DFT results

Formula & Symmetry & Theory & Electronic specific-heat coefficient γ [mJ/(mol K²)] \\
\hline
Ba2CoAuN (barium cobalt gold nitride) & P4/mmm & PBEsol+DMFT & 31.375 \\